DFT results

NaSbTeO6 (space group P312) (temperature: 300) was studied in Boltzmann equation in PBEsol, where its isotropic average of κ_ph at T = 300 K from the Peierls-Boltzmann equation at the PBEsol level equals 9.42 W/m·K.

Within Boltzmann equation in PBEsol, Sc2SeS2 (space group Immm) is found to have an isotropic average of κ_ph at T = 300 K from the Peierls-Boltzmann equation at the PBEsol level of 9.04 W/m·K.